Computed values

## LiSiSe2 [P2/m]
r2SCAN results
volume per atom: 22 Å3/atom

## Ag5 Cu1 Pt3 [Cmcm, #63], (041) slab
r²SCAN+rVV10 results
E_vac − E_F: 4.8 eV

## Sr2La2MgMnO8 [Pmm2]
r²SCAN+U results
volume per atom: 13 Å3/atom

## 2H-NbSe2 [P63/mmc], +3% shear strain between [1-100] and [0001]
HISS results
calculated band gap: 0.0 eV
observed: unstrained NbSe2 (P63/mmc): band gap 0 eV (a metal, no gap)

## Sc4SiSe3 [I4/mmm], -1% uniaxial strain along [100]
PBEsol results
frequency of the lowest Γ-point optical mode (negative values denote imaginary frequencies): 94.68 1/cm

## Co1 Si1 Ti4 [P4/mcc, #124]
r2SCAN results
EFG V_zz (Ti): 2.37 ×10²¹ V/m²
Ti-site field-gradient asymmetry parameter: 0.46
Ti quadrupolar coupling magnitude: 14.2 MHz
frequency of the uppermost Ti NQR line: 2.97 MHz
EFG V_zz (Co): -4.94 ×10²¹ V/m²
Co-site field-gradient asymmetry parameter: 0.00

## Ag1 Rb2 Se4 V1 [Fddd, #70]
r²SCAN+rVV10 results
electron effective mass along the a axis: 3.2 m₀
conduction-band effective mass along b: 4.3 m₀
electron mass parallel to the c-axis: 9.3 m₀

## In5N3As2 [R-3m], (11-20) surface, 6.9 Å film
r²SCAN+D4 results
E_vac − E_F: 4.6 eV